{"formula": "Ac2MgN2Br2", "sg": "I4/mmm, no. 139", "xc": "r2SCAN+rVV10 shifted to the HSE06 gap", "computed onset above band gap [eV]": 1.54, "onset of direct absorption at 10 per μm [eV]": 3.82, "direct absorption at 589 nm [per μm]": 0.00, "efficiency of an ideal solar cell 0.5 μm thick by direct absorption [%]": 2.7}
{"formula": "K2Ga3", "sg": "I4/mmm, no. 139", "xc": "r2SCAN shifted to the HSE06 gap", "computed onset above band gap [eV]": 0.26, "onset of direct absorption at 10 per μm [eV]": 1.43, "direct absorption at 589 nm [per μm]": 55, "efficiency of an ideal solar cell 0.5 μm thick by direct absorption [%]": 19.7}
{"formula": "Cr2VS4", "sg": "C2/m", "xc": "r2SCAN shifted to the HSE06 gap", "computed onset above band gap [eV]": 0.15, "onset of direct absorption at 10 per μm [eV]": 2.09, "direct absorption at 589 nm [per μm]": 12, "efficiency of an ideal solar cell 0.5 μm thick by direct absorption [%]": 25.6}
{"formula": "Ba4BiAsI2", "sg": "P2/m", "xc": "r2SCAN+rVV10 shifted to the HSE06 gap", "computed onset above band gap [eV]": 0.22, "onset of direct absorption at 10 per μm [eV]": 2.24, "direct absorption at 589 nm [per μm]": 8.7, "efficiency of an ideal solar cell 0.5 μm thick by direct absorption [%]": 28.6}
{"formula": "NaIrIO6", "sg": "P312, no. 149", "xc": "r2SCAN shifted to the HSE06 gap", "computed onset above band gap [eV]": 0.08, "onset of direct absorption at 10 per μm [eV]": 1.70, "efficiency of an ideal solar cell 0.5 μm thick by direct absorption [%]": 24.9}
{"formula": "Tl3OAt", "sg": "P63/mmc, no. 194", "xc": "r2SCAN+rVV10 shifted to the HSE06 gap", "computed onset above band gap [eV]": 0.03, "onset of direct absorption at 10 per μm [eV]": 2.33, "direct absorption at 589 nm [per μm]": 4.1, "efficiency of an ideal solar cell 0.5 μm thick by direct absorption [%]": 28.9}
{"formula": "Cu2GaAlSe4", "sg": "I-4, no. 82", "xc": "r2SCAN shifted to the HSE06 gap", "computed onset above band gap [eV]": 0.11, "onset of direct absorption at 10 per μm [eV]": 2.83, "direct absorption at 589 nm [per μm]": 3.3, "efficiency of an ideal solar cell 0.5 μm thick by direct absorption [%]": 24.1}
{"formula": "MgZnSnSe4", "sg": "I-4", "xc": "r2SCAN+rVV10 shifted to the HSE06 gap", "computed onset above band gap [eV]": 0.04, "onset of direct absorption at 10 per μm [eV]": 2.94, "direct absorption at 589 nm [per μm]": 0.00, "efficiency of an ideal solar cell 0.5 μm thick by direct absorption [%]": 17.1}